Calculations on the (010) surface of Cu12Sb3AsS16 (space group Amm2) with r2SCAN meta-GGA yield a surface energy of 0.30 J/m2.
With r2SCAN meta-GGA, we obtain for trigonal CoFe2Ti3 (space group #164) a states at the Fermi level per eV per atom of its element (Ti 3d) of 0.30, a states at the Fermi level per eV per atom of its element (Fe 3d) of 0.34 and a states at the Fermi level per eV per atom of its element (Co 3d) of 0.19.